Simulation summary

With DFT-r2SCAN, we obtain for YbTaRu2 (P4/mmm) a mean Yb Bader volume of 14.3 Å^3, a mean Ta Bader volume of 13.3 Å^3 and a mean Ru Bader volume of 20.6 Å^3.
Calculations on NaGaW2O8 (P2/c) with DFT-r2SCAN yield a mean Na Bader volume of 8.1 Å^3, a mean Ga Bader volume of 7.1 Å^3, a mean W Bader volume of 9.0 Å^3 and a mean O Bader volume of 13.2 Å^3.
Calculations on Mn2Au8In (C2/m) with DFT-r2SCAN yield a mean Mn Bader volume of 11.2 Å^3, a mean Au Bader volume of 19.3 Å^3 and a mean In Bader volume of 15.4 Å^3.
With DFT-r2SCAN, we obtain for Li3Ge3P7 (P21/m) a mean Li Bader volume of 4.0 Å^3, a mean Ge Bader volume of 16.1 Å^3 and a mean P Bader volume of 27.9 Å^3.